r2SCAN shifted to the HSE06 gap + spin-orbit coupling gives RaPb(SO4)2 [Pmc2_1] a photon energy at which the direct absorption coefficient reaches 1 μm⁻¹ of 5.37 eV, a calculated absorption onset energy minus bandgap of 0.00 eV, a photon energy at which the direct absorption coefficient reaches 10 μm⁻¹ of 5.54 eV, an α_dir(589 nm) of 0.00 per μm and a photovoltaic efficiency limit of a 0.5 μm film from direct optical transitions of 0.0 %. r2SCAN+U+rVV10 predicts that NaPb2MnCl8 [P2/m] has a ΔE_f of -1.39 eV per atom. r2SCAN+rVV10 predicts that Ba2SnS5 [P21/c] has an effective electron mass at 18° to the a* axis of 0.97 m_0, an electron m* (∥ b) of 1.2 m_0 and an electron effective mass at 18° from the c axis of 1.8 m_0. r2SCAN+U predicts that Cs2BaU2O7 [I4/mmm] has a density-of-states mass of conduction electrons of 8.2 m_0, an effective density of states in the conduction band at 300 K of 5.9e+20 cm⁻³, an energy separation to the next conduction band of the same spin of 0.00 eV, a valence-band density-of-states effective mass of 40 m_0, an effective density of states at the valence band edge at 300 K of 6.3e+21 cm⁻³ and an energy separation to the next valence band of the same spin of 0.00 eV. r2SCAN meta-GGA predicts that trirutile-type MgTa2O6 has a specific heat (300 K) of 0.352 J/(g K). HSE06 hybrid DFT gives Li substituting for Zn (site 1 of 2) in Cd2Zn3Se5 [Cm] (1 in 9) a calculated largest gap near E_F of 1.986 eV and a calculated HOMO-LUMO energy gap ΔE_HL of 0.000 eV. r2SCAN+rVV10 predicts that SnGeS4 [C2/m] has an energy of exfoliation of 16.8 meV Å⁻², an E_exf of 61 meV per atom and a monolayer ionization energy of 6.83 eV. r2SCAN meta-GGA gives Rh3PdSb2 [Pmc2_1] an average QTAIM charge of Rh of -0.36 e, an average QTAIM charge of Pd of -0.21 e and an average QTAIM charge of Sb of 0.64 e.